With HSE06, we obtain for Ge1 In4 Se4 (Pa-3) a unit cell volume (72 atoms) of 2056 Å³ and a volume per atom of 28.55 Å³.
With PET-OMAD-S (machine-learned potential), we obtain for Mo5Pt4 (I4/mmm) a unit cell volume of 270.1 Å³, a number of formula units Z of 2 and a volume per atom of 15.01 Å³.
With WC, we obtain for Al4 Ir1 Rh3 (P4/mmm) a unit cell volume (8 atoms) of 106.8 Å³.
Calculations on Ba1 Pt1 Sm1 (P4/nmm) with r2SCAN yield a unit cell volume of 193.4 Å³ and a number of formula units Z of 2.
With PBE0, we obtain for Lu1 Nb1 O6 Ra2 (Fm-3m) a unit cell volume (40 atoms) of 604.8 Å³.
With r2SCAN, we obtain for Cr1 Sb2 Ti8 (Immm) a unit cell volume (22 atoms) of 382.1 Å³.
Calculations on Al2 As5 In4 P1 (P3m1) with HSE06 yield a unit cell volume (12 atoms) of 312.2 Å³.
Calculations on Fe2 La1 P1 Si1 (I4mm) with PBEsol yield a unit cell volume of 152.8 Å³ and a number of atoms in the cell of 10.
With r2SCAN, we obtain for Mg1 N2 Sn1 (P4_12_12) a unit cell volume of 231.8 Å³, a number of formula units Z of 4 and a volume per atom of 14.49 Å³.
With revTPSS, we obtain for O3 Ru1 Sb1 (Pm-3m) a unit cell volume of 60.40 Å³ and a number of formula units Z of 1.
Calculations on Ge1 O10 Si1 Sn2 Zn2 (C2) with r2SCAN yield a unit cell volume of 407.3 Å³, a number of formula units Z of 2 and a volume per atom of 12.73 Å³.
Calculations on Cu5 Fe1 O8 (F-43m) with r2SCAN+U yield a unit cell volume of 564.5 Å³ and a number of formula units Z of 4.
With HSE06, we obtain for As3 Be4 Na1 (P4/mmm) a unit cell volume (Z = 1) of 130.3 Å³ and a volume per atom of 16.29 Å³.
With PBEsol, we obtain for S1 Sm1 (Fm-3m) a unit cell volume of 184.0 Å³, a number of atoms in the cell of 8 and a volume per atom of 23.01 Å³.
With PBEsol, we obtain for L12 NbCo3 (Pm-3m) a unit cell volume (4 atoms) of 46.01 Å³.
Calculations on Gd1 I5 Ru1 Y3 (P4_2/nnm) with r2SCAN yield a unit cell volume (Z = 8) of 2807 Å³.
With PET-OMat-S (machine-learned potential), we obtain for Cr1 N4 Nb2 Ti1 (P2/m) a unit cell volume of 80.80 Å³ and a number of atoms in the cell of 8.
With r2SCAN+D3(BJ), we obtain for bismuthinite (Bi2S3) (Pnma) a unit cell volume of 500.4 Å³ and a number of atoms in the cell of 20.
Calculations on bixbyite Al2O3 with PBEsol yield a unit cell volume (80 atoms) of 707.2 Å³.
With PBEsol, we obtain for Hg6SSe4Te (P3m1) a unit cell volume (12 atoms) of 351.5 Å³.
With mBEEF, we obtain for Mg1 Ni1 Sc2 (P4/mmm) a unit cell volume of 79.34 Å³, a number of atoms in the cell of 4 and a volume per atom of 19.84 Å³.
With PBE0, we obtain for lawsonite (CaAl2Si2O7(OH)2·H2O) (Cmcm) a unit cell volume (76 atoms) of 676.4 Å³.
With MACE-MPA-0 (machine-learned potential), we obtain for TaPt5 (C2/m) a unit cell volume of 189.8 Å³ and a number of formula units Z of 2.
Calculations on Al1 C4 Hf6 Si1 (P-6m2) with PET-MAD-S 1.6 (machine-learned potential) yield a unit cell volume of 177.7 Å³ and a number of atoms in the cell of 12.